Simulation summary

Task: estimate the HSE06 hybrid DFT result for C13H8O3S in C2/c.
Answer: theoretical least direct gap 3.64 eV and theoretical band gap with spin-orbit coupling 3.64 eV

Task: estimate the r2SCAN meta-GGA result for Sm-type thulium.
Answer: bulk modulus 45 GPa
In experiments on Tm (hcp, P63/mmc), the bulk modulus is 44.5 GPa (300 K).

Q: What does r2SCAN meta-GGA give for MoY2O6 in I41/acd?
A: The mean Bader basin volume (Y) is 12.4 Å³, the mean Bader basin volume (Mo) is 9.4 Å³ and the mean Bader basin volume (O) is 13.6 Å³.

Task: estimate the r2SCAN shifted to the HSE06 gap result for BiNaSi2O6 in C2/c.
Answer: refractive index at 589 nm (at 34° from a) 1.79, refractive index at 589 nm (along b) 1.80 and refractive index at 589 nm (at 47° from c) 1.88

Task: estimate the r2SCAN with HSE06 band edges result for Sb replacing Ge in chalcopyrite magnesium germanium phosphide.
Answer: zero phonon line (hole capture at charge 0) 1.64 eV, relaxation energy (hole capture at charge 0) 0.39 eV, mean phonon energy (hole capture at charge 0) 27 meV, lower bound on the Huang Rhys factor (hole capture at charge 0) 14.6, classical barrier to nonradiative capture (hole capture at charge 0) 1.00 eV and emission peak if radiative (hole capture at charge 0) 1.25 eV

Q: What does r2SCAN meta-GGA give for BaMg2F6 in P4/mmm?
A: The field gradient Vzz (Ba) is -3.96 ×10²¹ V/m², the field gradient's asymmetry (Ba) is 0.00, the quadrupole coupling size (Ba) is 22.6 MHz, the highest NQR line (Ba) is 11.3 MHz, the field gradient Vzz (Mg) is -0.46 ×10²¹ V/m² and the field gradient's asymmetry (Mg) is 0.00.

Task: estimate the DFT (PBEsol) result for AlGa2NAs2 in Cm.
Answer: elastic Debye temperature 398.8 K

Q: What does r2SCAN+D4+SOC give for Ga2Au3CuCa4 in Cm?
A: The density of states within about 0.4 eV of the Fermi level is 0.457 states/eV per atom and the energy of mixing from Ca2Cu2Ga and Ca2Au2Ga in the Immm structure is -11.61 meV/atom.

Task: estimate the r2SCAN meta-GGA result for Co2LaGe in P63/mmc.
Answer: electrons per atom (filled shells, Ge 4s) 1.4, band centre from the Fermi level (filled shells, Ge 4s) -9.74 eV, electrons per atom (filled shells, Ge 4p) 3.3 and band centre from the Fermi level (filled shells, Ge 4p) -3.59 eV

Task: estimate the r2SCAN+rVV10 result for amorphous Si23La12.4O64.6 (remark: a learned potential made the glass; this method failed its lab check; its conductivities tend to be low).
Answer: Allen-Feldman thermal conductivity (600 K) 0.752 W/(m K)

Task: estimate the r2SCAN0, of the electrons alone, at long wavelengths result for spinel zinc indate in Fd-3m.
Answer: birefringence 0.000 and refractive index 1.922

Task: estimate the r2SCAN+rVV10 result for Ba2MgGa2As4 in C2/m (at 300 K).
Answer: frequency below which heat is carried in 100 nm grains (50%) 50 cm-1 and frequency below which heat is carried in 100 nm grains (90%) 121 cm-1

Task: estimate the r2SCAN shifted to the HSE06 gap result for Y13La3O24 in P1.
Answer: onset of direct absorption at 1 per μm 5.46 eV, theoretical onset above band gap 0.11 eV, onset of direct absorption at 10 per μm 6.21 eV, direct absorption at 589 nm 0.00 per μm and efficiency of an ideal solar cell 0.5 μm thick by direct absorption 0.0 %

Task: estimate the HSE06 hybrid DFT result for ThSi2-type YSi2 in I41/amd (+3.6% biaxial strain in the (001) plane, other dimensions held).
Answer: theoretical band gap 0.00 eV
Experimentally, unstrained YSi2 (phase not stated) has a band gap of 0 eV (metallic, no gap).

Task: estimate the r2SCAN+U shifted to the HSE06 gap result for gillespite-type CrBaSi4O10.
Answer: refractive index at 589 nm (across c) 1.61 and refractive index at 589 nm (along c) 1.63

Q: What does r2SCAN meta-GGA give for Hg3CuS4 in Pmn21?
A: The electrons per atom (filled shells, Cu 3d) is 9.6, the band centre from the Fermi level (filled shells, Cu 3d) is -2.13 eV, the electrons per atom (filled shells, Hg 5d) is 9.9, the band centre from the Fermi level (filled shells, Hg 5d) is -6.56 eV, the electrons per atom (filled shells, S 3p) is 5.0 and the band centre from the Fermi level (filled shells, S 3p) is -2.88 eV.